{"compound": "K2Ti2O5", "space_group": "C2/m", "method": "r2SCAN", "C44 [GPa]": 30.0, "C55 [GPa]": 36.2, "C66 [GPa]": 51.1, "C15 [GPa]": -0.9, "C25 [GPa]": 9.4, "C35 [GPa]": -2.2}
{"compound": "Mn2CrSbO6", "space_group": "P21/c", "method": "r2SCAN+U", "C44 [GPa]": 84.3, "C55 [GPa]": 84.6, "C66 [GPa]": 104, "C15 [GPa]": 2.2, "C25 [GPa]": -3.0, "C35 [GPa]": 8.9}